Calculated properties

## BRh3Zr(111) (Pm-3m, no. 221)
r²SCAN+rVV10 results
specific surface energy: 2.5 J m⁻²